With r²SCAN+rVV10, we obtain for CuFHO in P2_1/c (at 300 K) a frequency at 50% cumulative lattice thermal conductivity for 100 nm grains of 70 1/cm and a frequency at 90% cumulative lattice thermal conductivity for 100 nm grains of 158 1/cm. With r²SCAN+rVV10 with HSE06 band edges, we obtain for substitutional Sb on the Sn site in SnTe in Pnma a donor level (+/0) above E_v of 0.46 eV and a donor level (+/0) below E_c of 0.00 eV. Calculations on substitutional Si on the vanadium site in Mg3O8V2 in R-3m with HSE yield an acceptor level (0/-) above E_v of 1.07 eV and an acceptor level (0/-) below E_c of 3.91 eV. With r²SCAN, we obtain for AlBeF5 in Pnma a heat of formation of -3.71 eV/atom. Calculations on ScPtZnAl in F-43m with r²SCAN yield a N(E_F) of 0.39 per eV per atom. With r²SCAN, we obtain for Al20CaCr2 in Fd-3m an elastic modulus c11 of 152 GPa, an elastic modulus c12 of 55.5 GPa and an elastic modulus c44 of 59.1 GPa. Calculations on CoPS in Pmn2_1 with r²SCAN shifted to the HSE06 gap yield a calculated optical absorption onset relative to E_g of 0.72 eV, a photon energy hν at the 10 per micron onset of direct absorption of 2.30 eV, a direct optical absorption coefficient α at λ = 589 nm of 5.3 per μm and a theoretical maximum power conversion efficiency of a 0.5 μm thick solar cell from direct absorption of 13.4 %. Calculations on Li2Mg2O11Si4 in P-1 with r²SCAN yield an average second-order on-site IFC of Li atoms of 51 N/m, an average second-order on-site IFC of Mg atoms of 152 N/m, an average second-order on-site IFC of Si atoms of 780 N/m and an average second-order on-site IFC of O atoms of 348 N/m. With r²SCAN, we obtain for ZnPdPt2O6 in Cmmm a heat of formation of -0.86 eV/atom. With r²SCAN, we obtain for Ba10Cu5O17 in P-1 a Ba 5p PDOS per atom integrated over occupied states of 5.8, a Ba 5p-band center vs. E_F (occupied states) of -11.43 eV, a Cu 3d PDOS per atom integrated over occupied states of 9.1, a Cu 3d-band center vs. E_F (occupied states) of -3.24 eV, an O 2p PDOS per atom integrated over occupied states of 5.2 and an O 2p-band center vs. E_F (occupied states) of -2.33 eV. Calculations on Ag2CdGeTe4 in I-4 with r²SCAN + spin-orbit coupling yield an E_g (r2SCAN+SOC) of 0.19 eV. Calculations on AlB3N3Sb in R3m (on the lattice of AlB3N3As) with HSE yield a density of states within about 0.2 eV of the Fermi energy of 0.126 states/eV per atom. With HSE, we obtain for the (010) surface of TiO(SO4)·H2O in P212121 (ending in O over Ti, O, O, O, OSH2, O, O, OSH2, O, O, O, Ti, O, O, Ti, O, O, O and OSH2, from the bulk band edges) a surface electron affinity (EA) of 5.53 eV. With r²SCAN, we obtain for AsLa8Si5 in I-4 a La 5d PDOS per atom integrated over occupied states of 2.0, a La 5d-band center vs. E_F (occupied states) of -2.09 eV, a La 4f PDOS per atom integrated over occupied states of 0.1, a La 4f-band center vs. E_F (occupied states) of -1.41 eV, a Si 3p PDOS per atom integrated over occupied states of 3.0 and a Si 3p-band center vs. E_F (occupied states) of -1.57 eV. With HSE06 + spin-orbit coupling, we obtain for free carriers (electrons) in P2Pd3S8 in P-3m1 a largest ratio of power factor to scattering time at room temperature of 13 ×10¹⁰ W/(m K² s), a largest ratio of power factor to scattering time at 600 K of 24 ×10¹⁰ W/(m K² s) and a largest ratio of power factor to scattering time at 900 K of 37 ×10¹⁰ W/(m K² s). With GGA-PBEsol, we obtain for Ag5Al2 in P-1 a density of states within about 0.4 eV of the Fermi energy of 0.276 states/eV per atom.